Calculated properties

Crystal	Space group	Theory	Remark	Result
Mg4NiSb	Immm	r2SCAN meta-GGA	elastically unstable	elastic constant C44 23.7 GPa; elastic constant C55 -18.0 GPa; elastic constant C66 -8.3 GPa
Ba5CaTe6	C2/m	r2SCAN+rVV10	-	elastic constant C44 27.5 GPa; elastic constant C55 27.8 GPa; elastic constant C66 20.0 GPa; elastic constant C15 -10.9 GPa; elastic constant C25 10.6 GPa; elastic constant C35 -0.1 GPa
GeV2O6	P-1	r2SCAN+U	-	elastic constant C24 14.0 GPa; elastic constant C25 12.5 GPa; elastic constant C26 -22.4 GPa; elastic constant C34 58.6 GPa; elastic constant C35 24.2 GPa; elastic constant C36 -12.2 GPa
IrRuSr2O6	R-3	r2SCAN meta-GGA	-	elastic constant C15 -0.1 GPa
Cr2MgBaO8	P-3m1	r2SCAN meta-GGA	-	elastic constant C11 118 GPa; elastic constant C12 57.3 GPa; elastic constant C13 39.6 GPa; elastic constant C33 85.3 GPa; elastic constant C44 29.4 GPa; elastic constant C14 10.0 GPa
MoSrF5	C2/c	r2SCAN+U	-	elastic constant C44 24.3 GPa; elastic constant C55 49.5 GPa; elastic constant C66 10.0 GPa; elastic constant C15 54.5 GPa; elastic constant C25 -19.5 GPa; elastic constant C35 -22.5 GPa
Mg4AgIn3	P4/mmm	r2SCAN meta-GGA	-	elastic constant C11 63.8 GPa; elastic constant C12 35.0 GPa; elastic constant C13 50.9 GPa; elastic constant C33 52.3 GPa; elastic constant C44 17.3 GPa; elastic constant C66 26.5 GPa
Sc3Ni6Ga2	Im-3m	r2SCAN meta-GGA	-	elastic constant C11 192 GPa; elastic constant C12 90.1 GPa; elastic constant C44 89.5 GPa
tin sesquioxide	C2/m	r2SCAN+rVV10	-	elastic constant C44 46.7 GPa; elastic constant C55 31.8 GPa; elastic constant C66 32.6 GPa; elastic constant C15 15.7 GPa; elastic constant C25 27.3 GPa; elastic constant C35 17.1 GPa
RhCa4O6	R-3c	r2SCAN meta-GGA	-	elastic constant C11 167 GPa; elastic constant C12 97.5 GPa; elastic constant C13 76.5 GPa; elastic constant C33 264 GPa; elastic constant C44 64.3 GPa; elastic constant C14 1.0 GPa
SrCaP2	P-62m	r2SCAN+rVV10	-	elastic constant C11 94.9 GPa; elastic constant C12 35.0 GPa; elastic constant C13 30.2 GPa; elastic constant C33 104 GPa; elastic constant C44 36.6 GPa
La2RhSi	Amm2	r2SCAN meta-GGA	-	elastic constant C11 84.2 GPa; elastic constant C12 46.7 GPa; elastic constant C13 51.1 GPa; elastic constant C22 97.4 GPa; elastic constant C23 73.4 GPa; elastic constant C33 73.3 GPa
InAuSe2	P-1	r2SCAN+rVV10	-	elastic constant C24 -6.4 GPa; elastic constant C25 -4.5 GPa; elastic constant C26 12.9 GPa; elastic constant C34 1.3 GPa; elastic constant C35 3.5 GPa; elastic constant C36 2.9 GPa
InSr4P	C2/c	r2SCAN meta-GGA	-	elastic constant C11 40.2 GPa; elastic constant C12 16.0 GPa; elastic constant C13 11.4 GPa; elastic constant C22 44.8 GPa; elastic constant C23 11.4 GPa; elastic constant C33 42.4 GPa
NaSnSb	P63mc	r2SCAN+rVV10	-	elastic constant C11 61.7 GPa; elastic constant C12 17.3 GPa; elastic constant C13 17.4 GPa; elastic constant C33 29.8 GPa; elastic constant C44 14.7 GPa
C7H13ClOPdS	P-1	r2SCAN+rVV10	-	elastic constant C24 2.1 GPa; elastic constant C25 1.9 GPa; elastic constant C26 -1.0 GPa; elastic constant C34 0.0 GPa; elastic constant C35 1.3 GPa; elastic constant C36 0.8 GPa
Sn3TeSe3	P2_1/m	r2SCAN+rVV10	-	elastic constant C46 1.2 GPa
TaCeBa2O6	C2/m	r2SCAN+U	-	elastic constant C11 222 GPa; elastic constant C12 75.0 GPa; elastic constant C13 101 GPa; elastic constant C22 210 GPa; elastic constant C23 109 GPa; elastic constant C33 214 GPa
In5Rh2Ti4	P2/m	r2SCAN meta-GGA	-	elastic constant C46 1.5 GPa
AuPt3Ba8	R-3m	r2SCAN+rVV10	-	elastic constant C11 33.5 GPa; elastic constant C12 13.1 GPa; elastic constant C13 9.1 GPa; elastic constant C33 16.3 GPa; elastic constant C44 4.1 GPa; elastic constant C14 1.5 GPa
Nd2(C2O4)3·6H2O	P-1	r2SCAN+rVV10	-	elastic constant C45 -4.1 GPa; elastic constant C46 -2.6 GPa; elastic constant C56 4.6 GPa
Sc6CO2N2	C2/m	r2SCAN meta-GGA	-	elastic constant C44 107 GPa; elastic constant C55 107 GPa; elastic constant C66 126 GPa; elastic constant C15 13.2 GPa; elastic constant C25 -9.8 GPa; elastic constant C35 0.4 GPa
C11H18O4	P2_1	r2SCAN+rVV10	-	elastic constant C46 2.6 GPa
MgMnVP2O8F2	P-1	r2SCAN+U	-	elastic constant C24 15.6 GPa; elastic constant C25 29.4 GPa; elastic constant C26 12.5 GPa; elastic constant C34 6.7 GPa; elastic constant C35 2.8 GPa; elastic constant C36 3.1 GPa